Computed values

Compound & Symmetry & Theory & Remark & Total magnetic moment [μB/formula unit] \\
\hline
triclinic Sr$_{15}$Cu$_8$Ir$_8$VO$_{48}$ & P1 & r2SCAN+U & the magnetic order is undecided & 3.00 \\